Calculated properties

Mo2AlSi3 [P4mm] | r2SCAN | calculated band gap: 0.00 eV
Na11Zr8Ti2S24 [C2/m] | PBEsol | calculated band gap: 0.00 eV